Within DFT-r2SCAN, TiNi2Ga2 (Pmmn, No. 59) is found to have an energy above hull of 65 meV/atom, a cohesive energy of 4.39 eV/atom, a states at Fermi level of 0.41 per eV per atom, an unenhanced Sommerfeld coefficient of 4.85 mJ/(mol K²) and a density of 7.23 g/cm³.